Calculated properties

Formula, Symmetry, Method, Unit-cell volume [Å³], Number of formula units Z
tetragonal KLiAgAsS4, "I-4, No. 82", r2SCAN+rVV10, 359.4, 2